DFT results

[r2SCAN meta-GGA] cubic intermetallic Cu2MnIn in Fm-3m: volume of the unit cell = 235.0 Å³, number of atoms in the cell = 16
[r2SCAN meta-GGA] GeSi13 in R3: conventional cell volume (hexagonal axes) = 853.6 Å³, number of atoms in the cell = 42, volume per atom = 20.32 Å³